r²SCAN0 run on Ni₃(BO₃)₂ kotoite (remark: in its own antiferromagnetic order) finished: magnetization M = 0.00 Bohr magnetons per atom
r2SCAN meta-GGA run on hexagonal CoNb₃Se₆ (P6₃22, no. 182) finished: magnetization M = 0.00 Bohr magnetons per atom
HSE06 hybrid DFT run on rhombohedral Sr₆ScAl(BO₃)₆ (R3̄, no. 148) finished: magnetization M = 0.00 Bohr magnetons per atom
HSE06+D3 run on SnSbSe2F (C2/m) finished: magnetization M = 0.00 Bohr magnetons per atom